When valence-band holes in X2-scandium oxyorthosilicate is calculated with r²SCAN with spin–orbit coupling, the Seebeck coefficient α for a doping density of 1e+18/cm³ at 600 K is 777 uV/K, the Seebeck coefficient α for a doping density of 1e+19/cm³ at 600 K is 578 uV/K, the Seebeck coefficient α for a doping density of 1e+20/cm³ at 600 K is 380 uV/K and the Seebeck coefficient α for a doping density of 1e+21/cm³ at 600 K is 178 uV/K.

We ran HSE06 with spin–orbit coupling on n-type conduction in monoclinic SnTiZr2O8 (No. 3) and found that its Seebeck coefficient α for a doping density of 1e+18/cm³ at 600 K is -750 uV/K, its Seebeck coefficient α for a doping density of 1e+19/cm³ at 600 K is -552 uV/K, its Seebeck coefficient α for a doping density of 1e+20/cm³ at 600 K is -354 uV/K and its Seebeck coefficient α for a doping density of 1e+21/cm³ at 600 K is -161 uV/K.

When n-type conduction in monoclinic MgY4Se7 (No. 8) is calculated with r²SCAN with spin–orbit coupling (remark: The undoped crystal's own electrons and holes change the coefficient by 10 μV/K or more up to 10¹⁸ per cm³ at 900 K, and the second set's often at heavier doping and lower temperature too. Those values hang on the gap, and on giving electrons and holes the same relaxation time. r2SCAN usually makes a gap too narrow. HSE06 gives these bands a gap of 1.31 eV), the Seebeck coefficient α for a doping density of 1e+18/cm³ at 600 K is -543 uV/K, the Seebeck coefficient α for a doping density of 1e+19/cm³ at 600 K is -346 uV/K and the Seebeck coefficient α for a doping density of 1e+20/cm³ at 600 K is -157 uV/K.

We ran r²SCAN with spin–orbit coupling on n-type conduction in langasite-type Ba3Zn3TeO14P2 and found that its Seebeck coefficient α for a doping density of 1e+18/cm³ at 600 K is -501 uV/K, its Seebeck coefficient α for a doping density of 1e+19/cm³ at 600 K is -306 uV/K and its Seebeck coefficient α for a doping density of 1e+20/cm³ at 600 K is -130 uV/K.

We ran HSE06 with spin–orbit coupling on valence-band holes in tetragonal aluminum vanadate (No. 82) and found that its Seebeck coefficient α for a doping density of 1e+18/cm³ at 600 K is 829 uV/K, its Seebeck coefficient α for a doping density of 1e+19/cm³ at 600 K is 630 uV/K, its Seebeck coefficient α for a doping density of 1e+20/cm³ at 600 K is 432 uV/K and its Seebeck coefficient α for a doping density of 1e+21/cm³ at 600 K is 233 uV/K.

When holes in CaZn2As2 (P-3m1) is calculated with r²SCAN with spin–orbit coupling (remark: The undoped crystal's own electrons and holes change the coefficient by 10 μV/K or more up to 10¹⁸ per cm³ at 900 K, and the second set's often at heavier doping and lower temperature too. Those values hang on the gap, and on giving electrons and holes the same relaxation time. r2SCAN usually makes a gap too narrow. HSE06 gives these bands a gap of 1.18 eV), the Seebeck coefficient α for a doping density of 1e+18/cm³ at 600 K is 499 uV/K, the Seebeck coefficient α for a doping density of 1e+19/cm³ at 600 K is 308 uV/K, the Seebeck coefficient α for a doping density of 1e+20/cm³ at 600 K is 145 uV/K and the Seebeck coefficient α for a doping density of 1e+21/cm³ at 600 K is 58 uV/K.

When valence-band holes in trigonal Sr3Te2S (No. 164) is calculated with HSE06 with spin–orbit coupling, the Seebeck coefficient α for a doping density of 1e+18/cm³ at 600 K is 502 uV/K, the Seebeck coefficient α for a doping density of 1e+19/cm³ at 600 K is 308 uV/K, the Seebeck coefficient α for a doping density of 1e+20/cm³ at 600 K is 140 uV/K and the Seebeck coefficient α for a doping density of 1e+21/cm³ at 600 K is 51 uV/K.

We ran HSE06 with spin–orbit coupling on valence-band holes in rhombohedral InScSe2 (No. 166) and found that its Seebeck coefficient α for a doping density of 1e+18/cm³ at 600 K is 332 uV/K, its Seebeck coefficient α for a doping density of 1e+19/cm³ at 600 K is 212 uV/K and its Seebeck coefficient α for a doping density of 1e+20/cm³ at 600 K is 71 uV/K.

When n-type conduction in collinsite (Ca2Mg(PO4)2·2H2O) is calculated with HSE06 with spin–orbit coupling, the Seebeck coefficient α for a doping density of 1e+18/cm³ at 600 K is -488 uV/K, the Seebeck coefficient α for a doping density of 1e+19/cm³ at 600 K is -293 uV/K and the Seebeck coefficient α for a doping density of 1e+20/cm³ at 600 K is -120 uV/K.

When electrons in Ba4PdO6 (R-3c) is calculated with HSE06 with spin–orbit coupling, the Seebeck coefficient α for a doping density of 1e+18/cm³ at 600 K is -796 uV/K, the Seebeck coefficient α for a doping density of 1e+19/cm³ at 600 K is -598 uV/K, the Seebeck coefficient α for a doping density of 1e+20/cm³ at 600 K is -399 uV/K and the Seebeck coefficient α for a doping density of 1e+21/cm³ at 600 K is -196 uV/K.

When n-type conduction in rhombohedral TaBiBa2O6 (No. 148) is calculated with r²SCAN with spin–orbit coupling, the Seebeck coefficient α for a doping density of 1e+18/cm³ at 600 K is -623 uV/K, the Seebeck coefficient α for a doping density of 1e+19/cm³ at 600 K is -426 uV/K, the Seebeck coefficient α for a doping density of 1e+20/cm³ at 600 K is -238 uV/K and the Seebeck coefficient α for a doping density of 1e+21/cm³ at 600 K is -95 uV/K.

We ran r²SCAN with spin–orbit coupling on holes in alpha-Al2O3 (R-3c) and found that its Seebeck coefficient α for a doping density of 1e+18/cm³ at 600 K is 843 uV/K, its Seebeck coefficient α for a doping density of 1e+19/cm³ at 600 K is 645 uV/K, its Seebeck coefficient α for a doping density of 1e+20/cm³ at 600 K is 447 uV/K and its Seebeck coefficient α for a doping density of 1e+21/cm³ at 600 K is 252 uV/K.

We ran HSE06 with spin–orbit coupling on n-type conduction in monoclinic YSbS3 (No. 11) and found that its Seebeck coefficient α for a doping density of 1e+18/cm³ at 600 K is -646 uV/K, its Seebeck coefficient α for a doping density of 1e+19/cm³ at 600 K is -448 uV/K, its Seebeck coefficient α for a doping density of 1e+20/cm³ at 600 K is -249 uV/K and its Seebeck coefficient α for a doping density of 1e+21/cm³ at 600 K is -56 uV/K.

We ran HSE06 with spin–orbit coupling on n-type conduction in tetragonal gallium vanadate (No. 82) and found that its Seebeck coefficient α for a doping density of 1e+18/cm³ at 600 K is -673 uV/K, its Seebeck coefficient α for a doping density of 1e+19/cm³ at 600 K is -475 uV/K, its Seebeck coefficient α for a doping density of 1e+20/cm³ at 600 K is -281 uV/K and its Seebeck coefficient α for a doping density of 1e+21/cm³ at 600 K is -112 uV/K.

We ran r²SCAN with spin–orbit coupling on holes in C14H10CdN6S2 (P-1) and found that its Seebeck coefficient α for a doping density of 1e+18/cm³ at 600 K is 698 uV/K, its Seebeck coefficient α for a doping density of 1e+19/cm³ at 600 K is 500 uV/K, its Seebeck coefficient α for a doping density of 1e+20/cm³ at 600 K is 305 uV/K and its Seebeck coefficient α for a doping density of 1e+21/cm³ at 600 K is 128 uV/K.

When electrons in Cu3PO4 (P-43m) is calculated with r²SCAN with spin–orbit coupling (remark: The undoped crystal's own electrons and holes change the coefficient by 10 μV/K or more up to 10²⁰ per cm³ at 300 K, up to 10²⁰ at 600 K and up to 10²⁰ at 900 K, and the second set's often at heavier doping and lower temperature too. Those values, of which some even have their sign reversed, hang on the overlap, and on giving electrons and holes the same relaxation time. r2SCAN can close a real gap. HSE06 gives these bands a gap of 1.15 eV), the Seebeck coefficient α for a doping density of 1e+18/cm³ at 600 K is -3 uV/K, the Seebeck coefficient α for a doping density of 1e+19/cm³ at 600 K is -3 uV/K, the Seebeck coefficient α for a doping density of 1e+20/cm³ at 600 K is -8 uV/K and the Seebeck coefficient α for a doping density of 1e+21/cm³ at 600 K is -30 uV/K.